Compound  Symmetry  Case  Method  Remark  Result  measured
Ru2Si3  Pbcn  -  DFT-r2SCAN  -  energy above hull 0.0 meV/atom; cohesive energy 5.94 eV/atom; density 6.93 g/cm³  density 6.96 g/cm³ (300 K)
Ti<sub>3</sub>O<sub>3</sub>N<sub>2</sub>  No. 63  point defect Tm<sub>Ti</sub>, 4c site (0, 0.2, 0.25)  DFT-HSE06  4f levels left out  transition level above valence band (0/-1) 0.00 eV; transition level below conduction band (0/-1) 2.73 eV  -
Ag2GeSbTe4  P2/m  -  r2SCAN+rVV10  -  unscreened plasma energy of free electrons 4.36 eV; least unscreened plasma energy over polarisations 3.98 eV; lowest plasmon 15.76 eV; sunlight absorbed by an opaque piece 41 %; daylight through a 10 nm film 8 %; width of hyperbolic range 0.00 eV  -
VNi<sub>4</sub>Pt  No. 216  -  DFT-r2SCAN  -  magnetisation 0.17 T; spin polarisation at Fermi level -15 %  -
Li<sub>2</sub>CdCl<sub>2</sub>Br<sub>2</sub>  No. 65  -  PBEsol+D3(BJ)  -  calculated band gap 3.08 eV  -
LiLuNiGe (110)  No. 216  6.5 Å thick layer  HLE16  -  work function 2.72 eV  -
Sr<sub>3</sub>BiO<sub>5</sub>  No. 1  -  DFT-r2SCAN  -  energy of formation -2.42 eV per atom  -
ZnGa<sub>2</sub>S<sub>4</sub>  No. 121  -  DFT-r2SCAN  -  elastic constant (C11) 82.0 GPa; elastic constant (C12) 51.4 GPa; elastic constant (C13) 34.6 GPa; elastic constant (C33) 76.9 GPa; elastic constant (C44) 39.6 GPa; elastic constant (C66) 57.6 GPa  -
ordered MgBr<sub>0.5</sub>I<sub>1.5</sub>  No. 6  uniaxially strained by +3% along [010], zero transverse strain  MACE-MPA-0+D3(BJ) (machine-learned potential)  without LO-TO splitting  top optical phonon 269 cm⁻¹  -
Ta<sub>2</sub>NbB<sub>4</sub>  No. 71  -  DFT-r2SCAN  -  density of states within about 0.2 eV of the Fermi level 0.257 states/eV per atom  -
CaFeIr  No. 74  -  DFT-r2SCAN  -  states at Fermi level with spin-orbit coupling 0.71 per eV per atom; cohesive energy with spin-orbit coupling 4.61 eV/atom  -
BaTiS<sub>3</sub>  No. 36  -  DFT-r2SCAN  elastically unstable  elastic constant (C44) -0.3 GPa; elastic constant (C55) -5.4 GPa; elastic constant (C66) 19.7 GPa  -